Calculated properties

## Sr2Ag2ZrS5 (C2/m)
r2SCAN+SOC results
remark: The undoped crystal's own electrons and holes change the coefficient by 10 μV/K or more up to 10¹⁸ per cm³ at 600 K and up to 10¹⁹ at 900 K, and the second set's often at heavier doping and lower temperature too. Those values, of which some even have their sign reversed, hang on the gap, and on giving electrons and holes the same relaxation time. r2SCAN usually makes a gap too narrow. HSE06 gives these bands a gap of 1.16 eV
Seebeck coeff. (intrinsic, 3rd most conductive direction, 300 K): 57 μV K⁻¹
Seebeck coeff. (intrinsic, 3rd most conductive direction, 600 K): 50 μV K⁻¹
Seebeck coeff. (intrinsic, 3rd most conductive direction, 900 K): 85 μV K⁻¹

## Ca2IrZn6 (P-3m1), 193Ir Mössbauer spectrum
r2SCAN results
Ir isomer shift relative to Ir metal: 0.14 mm/s

## SrCa2Fe2O5Cl2 (I4/mmm)
HSE06 results
calculated minimum direct band gap: 3.71 eV

## BeRu4Sn7 (Imma), pair in the far arrangement
rSCAN results
density of states within about 0.4 eV of the Fermi energy: 0.596 states/eV per atom

## Ga2SeSi (I-42d), Mg_Ga, defect formation energy minimized over growth conditions
r2SCAN with HSE06 band edges results
defect formation enthalpy with the Fermi energy at midgap: 1.67 eV

## BaCaIr4Sr2 (Pm), superlattice with 1/1 periodicity
r2SCAN results
ΔEf: -0.34 eV per atom

## NaV2Cl6 (C2/m)
HSE06 results
calculated band gap: 1.02 eV

## As4FeNi (P2/m)
r2SCAN results
N(EF): 0.18 per eV per atom

## AsRuTi (Pnma)
r2SCAN results
Ti 3d PDOS at EF (states/eV/Ti atom): 1.15
Ru 4d PDOS at EF (states/eV/Ru atom): 0.84
As 4s PDOS at EF (states/eV/As atom): 0.012
As 4p PDOS at EF (states/eV/As atom): 0.14

## Zn2SiO4-III (Pnma), Zn vacancy
r2SCAN with HSE06 band edges results
double acceptor level (−1/−2) above Ev: 2.36 eV
double acceptor level (−1/−2) below Ec: 2.34 eV

## α-silver gallium oxide (R-3m)
HSE06 results
VRH shear modulus G: 49.10 GPa
Hill Young's modulus EH: 133.3 GPa
elastic stiffness c11: 252.0 GPa
elastic stiffness c12: 91.81 GPa
elastic stiffness c13: 75.81 GPa
elastic stiffness c33: 443.4 GPa

## A15 V3Sb (Pm-3n)
WC results
remark: doubtful: the average over energy may be far from the value at the Fermi level itself, and can even change the other way
density of states within about 0.2 eV of the Fermi energy: 0.632 states/eV per atom

## HgPuBr6 (C2/m)
r2SCAN+rVV10 results
in-plane hole mass: 2.1 m_0
DOS effective mass m*_DOS (holes): 2.1 m_0
effective density of states in the valence band at 300 K: 7.4e+19 cm^-3
valence-band separation Ev1 − Ev2 within the VBM spin channel: 0.11 eV
depth of the opposite-spin valence-band top below the VBM: 0.03 eV

## Nb3S10V (Pm)
HISS results
calculated minimum direct band gap: 1.975 eV
reciprocal of the direction-averaged inverse hole effective mass: 1.342 m_0

## 4H-SiC/a-SiO2 interface
r2SCAN with hybrid band edges results
remark: a learned potential made the glass
valence band offset ΔEv (positive if lower in SiO2): 3.523 eV
experimental value: the interface of SiO2 with SiC (4H): valence band offset 2.9 eV (SiC's edge is the higher, (0001) face, internal photoemission)

## MgO(100) contacted by Ni3Sn4(001)
r2SCAN+rVV10 with HSE06 band edges results
remark: this method failed a lab check: a barrier's change between two metals on one substrate
Ec − EF at the interface: 2.68 eV
EF − Ev at the interface: 4.01 eV